Simulation summary

MnO(OH) (P1); r2SCAN+U; unit cell volume (Z = 3): 103.1 Å³; volume per atom: 8.590 Å³
URh2Si2 (Fmmm); HSE06; unit cell volume: 323.7 Å³; number of atoms in the cell: 20
HfZrNbSe6 (P3m1); PBEsol; unit cell volume (Z = 1): 197.2 Å³
GaAlO3 (R3c); PBEsol; unit cell volume (hexagonal axes): 273.4 Å³; number of atoms in the cell: 30; volume per atom: 9.115 Å³
ordered Mg$_{2}$Si$_{0.5}$Ge$_{0.5}$O$_{4}$ (P3m1); LDA; unit cell volume: 146.0 Å³; number of atoms in the cell: 14
ordered Cd$_{0.5}$Zn$_{0.5}$S$_{0.5}$Se$_{0.5}$ (P3m1); PBEsol; unit cell volume: 188.4 Å³; number of atoms in the cell: 8; volume per atom: 23.54 Å³
CrAgAl$_{2}$ (P4/mmm); r2SCAN; unit cell volume: 69.16 Å³; number of formula units Z: 1; volume per atom: 17.29 Å³
NbCo (Pnma); HISS; unit cell volume: 217.8 Å³; number of formula units Z: 8; volume per atom: 13.61 Å³